Task: estimate the HSE06 hybrid DFT result for Co1 Ni1 Pd1 Pt3 Si6 (Pm, #6).
Answer: DOS within ~0.4 eV of E_F 0.109 states/eV per atom

Task: estimate the DFT (PBEsol) result for Ga3 Hf2 Ni1 (R-3m, #166).
Answer: DOS within ~0.4 eV of E_F 0.733 states/eV per atom

Q: What does mBEEF give for AuCd-type NbPt?
A: The DOS within ~0.4 eV of E_F is 0.797 states/eV per atom.

Q: What does HSEsol give for Zr substituting for Au in B11 TiAu (P4/nmm) (6.25% Zr)?
A: The DOS within ~0.4 eV of E_F is 0.446 states/eV per atom.